DFT results

According to r2SCAN+rVV10, CsSbPo₂ (P2₁/c) has a unit cell volume (16 atoms) of 692.5 Å³.

At the GFN1-xTB (tight binding) level, NbMoS₃ (P2₁/m) shows a unit cell volume of 171.7 Å³ and a number of formula units Z of 2.